SrCaU₂O₈ [R3̄m] by r²SCAN → energy above the hull (EAH) 1 meV per atom, crystal binding energy relative to isolated atoms 6.59 eV atom⁻¹, D_calc 7.66 g/cc, E_form (SOC) -3.498 eV atom⁻¹
C₂₄H₂₆Cl₂N₄O₁₂ [P2/c] by r²SCAN+rVV10 → single-crystal elastic constant C11 39.8 GPa, single-crystal elastic constant C12 23.1 GPa, single-crystal elastic constant C13 25.0 GPa, single-crystal elastic constant C22 37.9 GPa, single-crystal elastic constant C23 13.3 GPa, single-crystal elastic constant C33 36.2 GPa